DFT results

At the r²SCAN level, TlCaTiNbO6 [R3] shows a total magnetic moment per formula unit of 0.00 μB.
At the r²SCAN level, Sc8C2N3 [C2/m] shows a magnetic moment per formula unit of 0.00 μB.
At the HSE level, Ag2MnPbS4 [I-42m] (remark: doubtful: it relaxed to a cell whose proportions differ from the given one's by over 8%; another spin order may be lower) shows a net magnetic moment of 5.00 μB per formula unit.
At the r2SCAN+rVV10 level, SrPuCl4 [C2/c] shows a magnetic moment per formula unit of 6.0 μB.
According to r²SCAN, Pa2S3 [Pnma] has a total spin moment of 0.00 μB/formula unit.
At the r2SCAN+rVV10 level, AuCoF6 [P-1] (remark: other calculations of this phase find no net moment) shows a total spin moment of 4.0 μB/formula unit.
At the r²SCAN level, γ-titanium aluminide (remark: the magnetic order is undecided) shows a magnetic moment of 0.00 μB/formula unit.
According to r2SCAN+U, MgMn2(PO4)2F2 [P1] has a total magnetic moment of 8.00 μB per formula unit.
At the HSE level, Rb2FeRuO6 [R3m] (remark: another spin order may be lower) shows a net moment of 2.0 μB/formula unit.
At the r²SCAN level, EuZnH4 [Pnma] shows a total magnetic moment of 7.00 μB per formula unit.
At the r²SCAN level, Cu4In3AlSe8 [P1] shows a net magnetic moment of 0.00 μB per formula unit.
At the HSE level, Ca3Mg21Ti4O32 [Cmmm] shows a net moment per formula unit of 0.00 μB.
According to r²SCAN, Th3ZrO8 [I-42m] has a net magnetic moment of 0.00 μB per formula unit.
According to r²SCAN, Mg4FeRh6P6 [Im-3m] has a magnetic moment of 0.00 μB/formula unit.
According to HSE, Mn3Pt2Fe3 [R-3m] (remark: not the ground state) has a magnetic moment of 23.42 μB/formula unit.
At the GGA-PBE level, TiIn [P4/mmm] shows a total magnetic moment of 0.00 μB/formula unit.